First-principles data

TiN (space group I4/mmm); DFT-PBE; conventional cell volume: 38.36 Å³; number of atoms in the cell: 4
Ti4Ag3Au5 (space group Imm2); DFT-r2SCAN; cell volume V: 414.2 Å³; number of formula units Z: 2; volume per atom: 17.26 Å³
SrSnS$_{3}$ (space group Cmcm); DFT-r2SCAN; unit-cell volume (20 atoms): 462.3 Å³
RbNaIrF6 (space group P312); DFT-HSE06; volume of the unit cell (9 atoms): 170.0 Å³; volume per atom: 18.89 Å³